Calculations on Sb<sub>2</sub>O<sub>4</sub>(SO<sub>4</sub>) (P-1) with DFT-HSE06 yield a volume of the unit cell (22 atoms) of 288.4 Å³ and a volume per atom of 13.11 Å³. Calculations on PbSiPAs (R3m) with rev-vdW-DF2 yield a cell volume V (hexagonal axes) of 281.7 Å³ and a number of formula units Z of 3. With DFT-r2SCAN, we obtain for LiBO<sub>2</sub> (Pca2<sub>1</sub>) a cell volume V of 228.8 Å³ and a number of atoms in the cell of 32. With DFT-PBEsol, we obtain for Ir7Mn2 (P-31m) (remark: not the ground state) a cell volume (9 atoms) of 120.9 Å³.